First-principles data

| formula | symmetry | functional | theoretical minimum direct band gap [eV] |
|---|---|---|---|
| Ba4Au2BiP | Pmmm | HSE06 hybrid DFT | 0.926 |